First-principles data

| Crystal | Symmetry | Method | Result |
|---|---|---|---|
| hexagonal barium chloride | - | PBEsol | unit-cell volume (9 atoms) 252.5 Å³ |
| stannite Cu2HgSnSe4 | I-42m | HSE06 | unit-cell volume 398.6 Å³; number of formula units Z 2 |
| TaMoNiAl | F-43m | rMS-RPBEl | unit-cell volume (Z = 4) 234.7 Å³ |
| CuAuIn2Te2Se2 | C2 | r²SCAN+rVV10 | unit-cell volume 454.2 Å³; number of formula units Z 2; volume per atom 28.39 Å³ |
| CsTiICl2 | P4/mmm | PBEsol | unit-cell volume 146.1 Å³; number of formula units Z 1; volume per atom 29.22 Å³ |
| CoInAlSe4 | I-4 | HSE06 | unit-cell volume (14 atoms) 365.9 Å³ |
| La17MnSn6O36 | P1 | HSEsol | unit-cell volume (Z = 1) 1002 Å³; volume per atom 16.70 Å³ |
| Mg5OS4 | I-4m2 | r²SCAN | unit-cell volume 392.4 Å³; number of formula units Z 2 |
| TaNi3 | Pmmn | r²SCAN | unit-cell volume (Z = 2) 96.15 Å³ |
| In2Ge | P21/m | r²SCAN | unit-cell volume 2005 Å³; number of formula units Z 26; volume per atom 25.71 Å³ |
| Ba2ZnNAs | P21/m | MS-PBEl | unit-cell volume 265.8 Å³; number of atoms in the cell 10 |
| Sc2NiAg | P4/mmm | r²SCAN | unit-cell volume (4 atoms) 70.92 Å³ |
| BaRh3GeB | Cmcm | r²SCAN | unit-cell volume (Z = 4) 429.4 Å³ |
| Sr2PtAl | R3m | PET-OMat-S (machine-learned potential) | unit-cell volume (hexagonal axes) 420.4 Å³; number of atoms in the cell 12 |
| La3Bi2Se | P-3m1 | r²SCAN | unit-cell volume 204.0 Å³; number of atoms in the cell 6; volume per atom 34.00 Å³ |
| ZnAl(PO4)F2 | Pna21 | HSE06 | unit-cell volume (36 atoms) 364.0 Å³ |
| AgAl5 | C2/m | PET-MAD-S 1.6 (machine-learned potential) | unit-cell volume 192.7 Å³; number of formula units Z 2; volume per atom 16.06 Å³ |
| BiMnSe2I | C2/m | r²SCAN+rVV10 | unit-cell volume 547.4 Å³; number of atoms in the cell 20; volume per atom 27.37 Å³ |
| Tl13Sb5O2 | P-1 | r²SCAN+rVV10 | unit-cell volume (Z = 4) 2296 Å³ |
| lithium indium diselenide | P-3m1 | HSEsol | unit-cell volume 83.88 Å³; number of formula units Z 1 |
| LiCa2AgBr6 | R3 | PET-OMat-S (machine-learned potential) | unit-cell volume (hexagonal axes, Z = 3) 890.0 Å³; volume per atom 29.67 Å³ |
| ordered LaP0.5As0.5 | P4/mmm | r²SCAN | unit-cell volume 115.3 Å³; number of atoms in the cell 4 |
| barium hexafluoroplumbate | C2/m | r²SCAN | unit-cell volume (Z = 4) 477.8 Å³; volume per atom 14.93 Å³ |
| Y2Rh3PdIn2 | P3m1 | r²SCAN | unit-cell volume (8 atoms) 156.2 Å³ |